DFT results

r²SCAN+U predicts that Cr3CuO16P4 [Pm] (temperature: 300 K) has a lattice thermal conductivity within one 100 nm grain (a) of 6.4 W/(m K), a lattice thermal conductivity within one 100 nm grain (b) of 7.0 W/(m K) and a lattice thermal conductivity within one 100 nm grain (c) of 5.4 W/(m K).